DFT results

Calculations on monoclinic NiAgCu$_6$ in P2/m with EAM (force field) yield a shear modulus (Hill average) of 23.71 GPa, a Young's modulus (Hill average) of 66.52 GPa, a Poisson's ratio (Hill average) of 0.403, a longitudinal speed of sound in a polycrystal of 4.020 km/s, a transverse speed of sound in a polycrystal of 1.621 km/s and an elastic Debye temperature of 234.8 K.

Calculations on tetragonal ordered Mg$_{0.5}$Zn$_{1.5}$La in P4/mmm with r2SCAN (remark: doubtful) yield a shear modulus (Hill average) of 18.56 GPa, a Young's modulus (Hill average) of 49.14 GPa, an elastic constant C33 of 80.93 GPa and a Poisson's ratio (Hill average) of 0.324.

Calculations on orthorhombic ordered Hg$_{0.2}$Zn$_{0.8}$S$_{0.6}$Se$_{0.4}$ in Imm2 with Stillinger-Weber (force field) yield a shear modulus (Hill average) of 27.49 GPa, a Young's modulus (Hill average) of 73.56 GPa, a Poisson's ratio (Hill average) of 0.338, a longitudinal speed of sound in a polycrystal of 4.567 km/s, a transverse speed of sound in a polycrystal of 2.259 km/s and an elastic Debye temperature of 269.1 K.

With SevenNet-l3i5 (machine-learned potential), we obtain for rhombohedral CuSnAsSe in R3m a shear modulus (Hill average) of 16.71 GPa, a Young's modulus (Hill average) of 45.32 GPa, an elastic constant C11 of 80.74 GPa, an elastic constant C12 of 41.28 GPa, an elastic constant C13 of 34.18 GPa and an elastic constant C33 of 91.74 GPa.